DFT results

Ag4SbTe4 [C2/m, No. 12] by r2SCAN+rVV10 → average QTAIM atomic volume of Ag 22.3 Å³, average QTAIM atomic volume of Sb 25.1 Å³, average QTAIM atomic volume of Te 32.7 Å³
Ca2GaRhO6 [P21/c] by DFT-r2SCAN → on-site magnetic moment m_Rh 0.87 Bohr magnetons
SrRh6Ga12 [R-3m] by DFT-r2SCAN → Re(ε) at 633 nm -0.37, imaginary part of the dielectric function at 633 nm 20
MgY3C [Pm-3m, No. 221] by DFT (LDA) → volume per atom 23 Å³/atom
SrCaAuGa [Amm2, No. 38] by DFT-r2SCAN → resistivity–mean free path product along the worst axis 32.4 ×10⁻¹⁶ Ω m²
CuFeF6 [R-3] by r2SCAN+U → elastic stiffness constant C11 77.2 GPa, elastic stiffness constant C12 -20.8 GPa, elastic stiffness constant C13 32.3 GPa, elastic stiffness constant C33 122 GPa, elastic stiffness constant C44 63.6 GPa, elastic stiffness constant C14 -28.8 GPa
LuWO4 [P2/c] by r2SCAN+U → average QTAIM atomic volume of Lu 11.3 Å³, average QTAIM atomic volume of W 10.3 Å³, average QTAIM atomic volume of O 12.3 Å³
Mo3WO12 [P1, No. 1], -1.5% (001) biaxial strain by PET-OMAD-S (machine-learned potential) → volume per atom 13 Å³/atom
InSb2Se [C2/m, No. 12] by HSE06+SOC → intrinsic Seebeck coefficient at 300 K 17 uV/K, intrinsic Seebeck coefficient at 600 K 25 uV/K, intrinsic Seebeck coefficient at 900 K 30 uV/K
Li4Cu3Cr3Te2O16 [P1, No. 1] by r2SCAN+U → occupation n_3d per Cu atom 9.2, normalized first moment of the occupied Cu 3d projected density of states about the VBM -3.76 eV, occupation n_3d per Cr atom 4.0, normalized first moment of the occupied Cr 3d projected density of states about the VBM -2.74 eV, occupation n_5s per Te atom 0.7, normalized first moment of the occupied Te 5s projected density of states about the VBM -10.69 eV
CoPdAg2In [P3m1, No. 156] by DFT-PBEsol → heat of formation 0.2 eV/atom
SrMg2As2 [P-3m1], interstitial As, in the growth that favours it most by r2SCAN+rVV10 with HSE06 band edges (remark: further charges may be stable) → formation energy in the +3 charge state with the Fermi level at the valence band maximum 1.26 eV, formation energy in the +2 charge state with the Fermi level at the valence band maximum 1.48 eV, formation energy in the +1 charge state with the Fermi level at the valence band maximum 1.89 eV, formation energy in the 0 charge state with the Fermi level at the valence band maximum 2.84 eV, formation energy in the -1 charge state with the Fermi level at the valence band maximum 3.94 eV, formation energy in the -2 charge state with the Fermi level at the valence band maximum 6.15 eV
Sc6NS2 [P21/c, No. 14] by DFT-r2SCAN → modulus of the sulfur nuclear quadrupole coupling e²Qq/h 2.82 MHz, highest S NQR frequency 1.49 MHz
BaAg2Te2 [Pnma, No. 62], (210) face by r2SCAN+rVV10 → valence band maximum below the vacuum level 4.7 eV
glassy Al25Hf12.5O62.5, interstitial Ca, site-to-site average by DFT-HSE06 (remark: this method failed its lab check; a learned potential made the glass; the carrier often lies away from the defect) → (1+/2+) CTL above the VBM 4.81 eV, (1+/2+) CTL below the CBM 0.92 eV, (0/1+) CTL above the VBM 4.74 eV, (0/1+) CTL below the CBM 0.99 eV, (0/2+) CTL above the VBM 4.77 eV, (0/2+) CTL below the CBM 0.96 eV
CeV2F8 [C2/m] by r2SCAN+U → saturation magnetisation μ_0M_s 0.078 T, spin polarization of the density of states at the Fermi level 2 %